{"compound": "NbSbO5", "space_group": "P4/nmm", "method": "DFT (PBEsol)", "incompressibility [GPa]": 104}
{"compound": "RbMn(CN)3", "space_group": "P21/c", "method": "r2SCAN meta-GGA", "incompressibility [GPa]": 27}
{"compound": "C12H13N3O3", "space_group": "P-1", "method": "r2SCAN+rVV10", "incompressibility [GPa]": 16}
{"compound": "Mn2FeGe", "space_group": "I-4m2", "method": "r2SCAN meta-GGA", "incompressibility [GPa]": 91}
{"compound": "SrMo4O12", "space_group": "Im-3m", "method": "r2SCAN+U", "incompressibility [GPa]": 224}
{"compound": "Ta3Mn2", "space_group": "P4/mmm", "method": "r2SCAN meta-GGA", "incompressibility [GPa]": 241}
{"compound": "Ca3Cu6Zn2", "space_group": "Im-3m", "method": "r2SCAN meta-GGA", "incompressibility [GPa]": 67}
{"compound": "Pd8Te", "space_group": "I4/mmm", "method": "r2SCAN meta-GGA", "incompressibility [GPa]": 170}
{"compound": "GaBr2I", "space_group": "C2/m", "method": "rVV10", "incompressibility [GPa]": 15}
{"compound": "MgCd2HgSe4", "space_group": "I-42m", "method": "DFT (PBEsol)", "incompressibility [GPa]": 50}
{"compound": "HfTaCu2Ge4", "space_group": "P4mm", "method": "r2SCAN meta-GGA", "incompressibility [GPa]": 146}
{"compound": "Li2ZrSnS4", "space_group": "P2/c", "method": "r2SCAN+D3", "incompressibility [GPa]": 44}
{"compound": "Mn3FeCo4Bi2", "space_group": "I4/mmm", "method": "r2SCAN meta-GGA", "incompressibility [GPa]": 92}
{"compound": "Cd2FeNbO6", "space_group": "R3", "method": "r2SCAN+U", "incompressibility [GPa]": 164}
{"compound": "CuIn3P2Te2", "space_group": "P-4m2", "method": "r2SCAN meta-GGA", "incompressibility [GPa]": 58}
{"compound": "In2SeI4", "space_group": "I4/mmm", "method": "PET-OMAD-S (machine-learned potential)", "incompressibility [GPa]": 16}
{"compound": "Mg7Zn4RuF24", "space_group": "Pmmm", "method": "r2SCAN meta-GGA", "incompressibility [GPa]": 111}
{"compound": "In3Ga2NAs4", "space_group": "Cm", "method": "PET-OMAD-S (machine-learned potential)", "incompressibility [GPa]": 67}
{"compound": "Ge7P16Se7", "space_group": "Pm", "method": "r2SCAN+rVV10", "incompressibility [GPa]": 30}
{"compound": "CsMo3Se3", "space_group": "P6_3/m", "method": "r2SCAN+rVV10", "incompressibility [GPa]": 36}
{"compound": "Y5Sb4Te", "space_group": "Immm", "method": "r2SCAN+rVV10", "incompressibility [GPa]": 66}
{"compound": "half-Heusler ZrRhSb", "method": "r2SCAN meta-GGA", "incompressibility [GPa]": 149}
{"compound": "NaCl-type PuBi", "experiment": "bulk modulus = 61 GPa (NaCl type)", "method": "r2SCAN+rVV10", "incompressibility [GPa]": 52}
{"compound": "SrScS2", "space_group": "R-3m", "method": "r2SCAN meta-GGA", "incompressibility [GPa]": 76}